First-principles data

Compound & Symmetry & Case & Method & Remark & Result \\
\hline
monoclinic Ag2Al2SeS3 & C2, No. 5 & - & DFT (r2SCAN) & doubtful & hole mass (harmonic mean over directions) 1.159 m_e \\
triclinic C4H14F2N2O10P2U2 & P-1, No. 2 & (0 0 1) face, terminated by H (out of NHF), with NF (out of NHF) and H beneath, from the bulk band edges & r2SCAN+rVV10 & - & surface ionization energy 6.51 eV \\
orthorhombic Co2N (dicobalt nitride) & Cmmm, No. 65 & - & DFT (r2SCAN) & - & absorption of a small sphere in water (400 to 700 nm) 13 μm²/μm³; absorption of a small sphere in water (700 to 1350 nm) 3.2 μm²/μm³ \\
monoclinic CsNa2Te2 & P21/m, No. 11 & - & r2SCAN+rVV10 & - & reflectance (450 nm) 21 %; reflectance (550 nm) 16 %; reflectance (633 nm) 13 %; reflectance (650 nm) 13 % \\